compound  space group  system  method  remark  result
As(01-12)/ML MoS2 junction  -  -  r²SCAN+rVV10 with HSE06 band edges  this method failed a lab check: a barrier's change between two contacts, against spectra  Schottky barrier Φ_n 0.38 eV; Schottky barrier Φ_p 1.697 eV
La2OsRhSi4  Amm2, orthorhombic  uniaxial strain ε = -1% along [100]  r2SCAN  -  lattice parameter a 4.092 angstrom; b-axis length 4.292 angstrom; lattice parameter c 17.31 angstrom; density 7.463 g/cm^3; avg. NN distance r_NN 2.576 angstrom; shortest bond length from Os to its first coordination sphere 2.360 angstrom
In(101)/ML WSSe (S side down) junction  -  -  r²SCAN+rVV10  -  rigid work of separation 0.424 J/m²; monolayer–substrate separation 3.16 angstrom; contact work function 3.89 eV; vacuum level shift on adding the 2D layer -0.354 eV
Ra4Pd  P2/m, monoclinic  -  r²SCAN+rVV10  -  reflectance at a wavelength of 450 nm 56 %; reflectance at a wavelength of 550 nm 59 %; reflectance at a wavelength of 633 nm 57 %; reflectance at a wavelength of 650 nm 57 %